DFT results

r2SCAN gives Cu$_7$Cd (space group #225) a unit cell volume of 402.5 Å³, a number of atoms in the cell of 32 and a volume per atom of 12.58 Å³. PBEsol predicts that V$_3$Al (space group #123) has a unit cell volume (4 atoms) of 54.06 Å³ and a volume per atom of 13.51 Å³. r2SCAN gives Ca4Gd3I17 (space group P1) a unit cell volume (Z = 1) of 1139 Å³. r2SCAN gives hcp hafnium a unit cell volume (2 atoms) of 44.72 Å³. PBEsol predicts that Au$_3$Ag$_2$Sn$_2$ (space group #12) has a unit cell volume of 266.5 Å³ and a number of formula units Z of 2. PET-MAD-S 1.6 (machine-learned potential) predicts that ruthenium has a unit cell volume (2 atoms) of 27.03 Å³. r2SCAN predicts that Be$_2$Zn$_3$S$_2$Se$_3$ (space group #160) has a unit cell volume (hexagonal axes, 30 atoms) of 579.5 Å³ and a volume per atom of 19.32 Å³. PBEsol gives ZrTi$_2$Ru$_3$ (space group #123) a unit cell volume of 90.33 Å³ and a number of atoms in the cell of 6. HISS gives Zn3Al (space group P-6m2) a unit cell volume (4 atoms) of 61.90 Å³. r2SCAN gives RbLa3Hf4Sb2Te2O24 (space group P1) a unit cell volume (Z = 1) of 488.9 Å³. AM05 predicts that HfTiMoNi (space group F-43m) has a unit cell volume (16 atoms) of 243.7 Å³. LDA gives ScAlN$_2$ (space group #115) a unit cell volume of 47.84 Å³ and a number of atoms in the cell of 4. GFN1-xTB (tight binding) predicts that W$_2$SSe$_3$ (space group #156) has a unit cell volume of 109.9 Å³, a number of formula units Z of 1 and a volume per atom of 18.32 Å³. PET-MAD-S 1.6 (machine-learned potential) predicts that SnGe$_6$C (space group #6) has a unit cell volume (Z = 1) of 168.5 Å³ and a volume per atom of 21.07 Å³. PET-OMat-S (machine-learned potential) gives Pb$_2$MoWO$_8$ (space group #82) a unit cell volume of 375.4 Å³ and a number of formula units Z of 2. PBE predicts that MnHfTa$_2$O$_6$ (space group #1) has a unit cell volume of 118.3 Å³ and a number of atoms in the cell of 10. revTPSS gives Ta$_2$WB$_2$ (space group #127) a unit cell volume (10 atoms) of 120.7 Å³. r2SCAN predicts that Nd$_3$NbO$_7$ (space group #20) has a unit cell volume of 647.2 Å³, a number of formula units Z of 4 and a volume per atom of 14.71 Å³. PBEsol predicts that Sc3O (space group P63/mcm) has a unit cell volume (Z = 2) of 141.6 Å³ and a volume per atom of 17.70 Å³. r2SCAN+rVV10 predicts that YBiO (space group #129) has a unit cell volume of 127.9 Å³ and a number of formula units Z of 2. r2SCAN+rVV10 gives CsSnTeSe2 (space group P-1) a unit cell volume of 359.6 Å³ and a number of formula units Z of 2. PET-OMAD-S (machine-learned potential) gives Ta3NbC4 (space group Pmmm) a unit cell volume of 87.72 Å³, a number of formula units Z of 1 and a volume per atom of 10.96 Å³. r2SCAN+rVV10 predicts that Na4SrAs2 (space group R-3m) has a unit cell volume (hexagonal axes, Z = 3) of 525.6 Å³ and a volume per atom of 25.03 Å³. rev-vdW-DF2 gives HgBrCl (space group Pnma) a unit cell volume (Z = 4) of 357.6 Å³ and a volume per atom of 29.80 Å³. PET-MAD-S 1.6 (machine-learned potential) predicts that Mo$_3$PtSe$_4$Te$_4$ (space group #160) has a unit cell volume (hexagonal axes) of 842.5 Å³ and a number of formula units Z of 3. r2SCAN gives ZnVO$_3$F (space group #11) a unit cell volume of 130.6 Å³, a number of atoms in the cell of 12 and a volume per atom of 10.88 Å³. r2SCAN+D3(BJ) gives sulfur (space group #154) a unit cell volume of 74.94 Å³ and a number of atoms in the cell of 3. PET-OMAD-S+D3(BJ) (machine-learned potential) gives Ba$_2$Cu$_2$Cd$_2$S$_5$ (space group #12) a unit cell volume of 464.8 Å³ and a number of atoms in the cell of 22. PBEsol gives HfTh$_3$Pd$_{12}$ (space group #164) a unit cell volume of 276.9 Å³ and a number of formula units Z of 1. MACE-MPA-0+D3(BJ) (machine-learned potential) gives Lu$_2$AlInO$_6$ (space group #14) a unit cell volume of 223.5 Å³ and a number of formula units Z of 2. MACE-MPA-0 (machine-learned potential) predicts that Sc2Te (space group P4/nmm) has a unit cell volume (6 atoms) of 156.9 Å³. HSE06 gives GeSiO4 (space group F-43m) a unit cell volume of 448.3 Å³ and a number of atoms in the cell of 24.